{"formula": "Al4Si3N8", "sg": "R3m", "xc": "HSE06", "cell volume (hexagonal axes, 45 atoms) [Å³]": 464.4}
{"formula": "CsLi2BaBr5", "sg": "P4/mmm", "xc": "r2SCAN+rVV10", "unit-cell volume (Z = 1) [Å³]": 278.6}
{"formula": "AuCuSn2", "sg": "P-3m1", "xc": "PET-MAD-S 1.6 (machine-learned potential)", "unit-cell volume [Å³]": 82.83, "number of formula units Z": 1}
{"formula": "LaCo3O6", "sg": "C2/m", "xc": "r2SCAN+U", "volume of the conventional unit cell (20 atoms) [Å³]": 231.8}
{"formula": "Sc2GaN3", "sg": "I4/mmm", "xc": "PBEsol", "cell volume (12 atoms) [Å³]": 128.6}
{"formula": "InNbMoO7", "sg": "P2_1/m", "xc": "r2SCAN+rVV10", "cell volume V [Å³]": 250.0, "number of atoms in the cell": 20}
{"formula": "BaTaO3", "sg": "Pm-3m", "xc": "r2SCAN", "unit cell volume (Z = 1) [Å³]": 68.70}
{"formula": "Ca4CdAs", "sg": "P4/mmm", "xc": "optB88-vdW", "volume of the conventional unit cell [Å³]": 191.0, "number of formula units Z": 1}
{"formula": "Rb3C6F2", "sg": "R-3m", "xc": "r2SCAN", "cell volume V (hexagonal axes, Z = 3) [Å³]": 553.4}
{"formula": "MgCuSe2", "sg": "P3m1", "xc": "PBE", "unit cell volume [Å³]": 95.40, "number of atoms in the cell": 4, "volume per atom [Å³]": 23.85}
{"formula": "TaMn2S6", "sg": "C2/m", "xc": "r2SCAN+rVV10", "unit cell volume (18 atoms) [Å³]": 334.2}
{"formula": "ordered MgS0.5Se0.5", "sg": "R3m", "xc": "PBEsol", "unit cell volume (hexagonal axes) [Å³]": 291.4, "number of atoms in the cell": 12}